[DFT-r2SCAN] Ba2NiPt4Sb3 (P-4m2): Ba 5p PDOS per atom integrated over occupied states = 6.0, occupied Ba 5p band center relative to the Fermi level = -13.35 eV, Ni 3d PDOS per atom integrated over occupied states = 8.8, occupied Ni 3d band center relative to the Fermi level = -1.90 eV, Pt 5d PDOS per atom integrated over occupied states = 9.2, occupied Pt 5d band center relative to the Fermi level = -3.33 eV
[DFT-r2SCAN] monoclinic Cd2K3O6Sb (C2/m, No. 12): Sb 5p PDOS per atom integrated over occupied states = 1.1, normalized first moment of the occupied Sb 5p projected density of states about the VBM = -3.71 eV, O 2p PDOS per atom integrated over occupied states = 5.2, normalized first moment of the occupied O 2p projected density of states about the VBM = -1.82 eV
[DFT-r2SCAN] rhombohedral gadolinium scandium oxide (R-3, No. 148): Gd 5d PDOS per atom integrated over occupied states = 1.2, normalized first moment of the occupied Gd 5d projected density of states about the VBM = -2.14 eV, Gd 4f PDOS per atom integrated over occupied states = 7.1, normalized first moment of the occupied Gd 4f projected density of states about the VBM = -1.94 eV, Sc 3d PDOS per atom integrated over occupied states = 1.2, normalized first moment of the occupied Sc 3d projected density of states about the VBM = -2.05 eV
[DFT-r2SCAN] triclinic Ag2Au3Sn2 (P-1, No. 2): Sn 5p PDOS per atom integrated over occupied states = 2.9, occupied Sn 5p band center relative to the Fermi level = -3.60 eV